Calculations on Sb vacancy in Ga7AlSb8 (F-43m) (site 16e at 0.37 0.37 0.37) with r²SCAN+rVV10 with HSE06 band edges (remark: further charges may be stable) yield an unpaired-spin count for q = +1 of 0.00, an unpaired-spin count for q = -2 of 1 and an unpaired-spin count for q = -3 of 0.00.
With r²SCAN with HSE06 band edges, we obtain for Cr substituting for Mg in tetragonal Cu2MgO4 (I41/a) (remark: further charges may be stable) an unpaired-spin count for q = +2 of 2 and an unpaired-spin count for q = +1 of 3.
With r²SCAN with HSE06 band edges, we obtain for Cl substituting for O in monoclinic CuNbO3 (C2/m) (4i position, fractional coordinates 0.32, 0, 0.98) (remark: further charges may be stable) an unpaired-spin count for q = +1 of 0.00 and an unpaired-spin count for q = 0 of 1.
With r²SCAN with HSE06 band edges, we obtain for a W-on-Sc antisite in tetragonal Sc2WO6 (P42/mnm) (remark: further charges may be stable) an unpaired-spin count for q = +3 of 0.00, an unpaired-spin count for q = 0 of 1 and an unpaired-spin count for q = -1 of 2.
With r²SCAN+rVV10 with HSE06 band edges, we obtain for Re substituting for Mo in 3R-molybdenum ditelluride (R3m) an unpaired-spin count for q = +1 of 0.00 and an unpaired-spin count for q = 0 of 1.
Calculations on La substituting for Sr in tetragonal Sr2TiO3F2 (P4/nmm) (2c site (0.25, 0.25, 0.4)) with r²SCAN with HSE06 band edges (remark: further charges may be stable) yield an unpaired-spin count for q = +1 of 0.00 and an unpaired-spin count for q = 0 of 1.
With r²SCAN+rVV10 with HSE06 band edges, we obtain for N substituting for S in rhombohedral CsPrS2 (R-3m) (remark: further charges may be stable) an unpaired-spin count for q = +2 of 1, an unpaired-spin count for q = +1 of 0.00 and an unpaired-spin count for q = -1 of 0.00.
With r²SCAN with HSE06 band edges, we obtain for Li substituting for Sr in trigonal SrMg2N2 (P-3m1) (remark: further charges may be stable) an unpaired-spin count for q = 0 of 1 and an unpaired-spin count for q = -1 of 0.00.
With r²SCAN with HSE06 band edges, we obtain for Ti substituting for Al in monoclinic CaAl2SiO6 (Cc) (at (0.3, 0.4, 0.97), Wyckoff 4a) (remark: further charges may be stable) an unpaired-spin count for q = +1 of 0.00, an unpaired-spin count for q = 0 of 1 and an unpaired-spin count for q = -2 of 1.
With r²SCAN with HSE06 band edges, we obtain for a vacancy on the As sublattice in chalcopyrite zinc silicon arsenide (I-42d) an unpaired-spin count for q = +1 of 0.00, an unpaired-spin count for q = 0 of 1, an unpaired-spin count for q = -1 of 0.00, an unpaired-spin count for q = -2 of 1 and an unpaired-spin count for q = -3 of 0.00.
Calculations on N on Se's site in 3R-WSe2 (R3m) (site 3a at 0 0 0.25) with r²SCAN+rVV10 with HSE06 band edges yield an unpaired-spin count for q = 0 of 1 and an unpaired-spin count for q = -1 of 0.00.
With r²SCAN with HSE06 band edges, we obtain for N on O's site in Sr2Sc2(B2O5)(BO3)2 (P-1) (site 1a at 0 0 0) (remark: further charges may be stable) an unpaired-spin count for q = 0 of 1 and an unpaired-spin count for q = -1 of 0.00.
With r²SCAN+rVV10 with HSE06 band edges, we obtain for Fe substituting for Sc in orthorhombic Sc2Te3 (scandium(III) telluride) (Fddd) (16g (0.12, 0.12, 0.04)) an unpaired-spin count for q = 0 of 5 and an unpaired-spin count for q = -1 of 4.
Calculations on F substituting for O in monoclinic Sr2Zr3O8 (C2/m) (Wyckoff 8j, x = 0.1, y = 0.22, z = 0.89) with r²SCAN with HSE06 band edges (remark: further charges may be stable) yield an unpaired-spin count for q = +1 of 0.00 and an unpaired-spin count for q = 0 of 1.
With r²SCAN with HSE06 band edges, we obtain for Se vacancy in chalcopyrite AgAlSe2 (I-42d) an unpaired-spin count for q = +2 of 0.00, an unpaired-spin count for q = 0 of 0.00 and an unpaired-spin count for q = -1 of 1.
With r²SCAN with HSE06 band edges, we obtain for Mn substituting for Mg in tetragonal CuMg2GaSe4 (I-42m) an unpaired-spin count for q = 0 of 5.